DFT results

r2SCAN's bands fitted to HSE06's (with spin-orbit coupling) gives PbSnS2 (P21/m) (temperature: 600, bands: hse06, carriers: electrons, doping: 19) a band gap of the bands used, in HSE06 with spin-orbit coupling of 1.29 eV.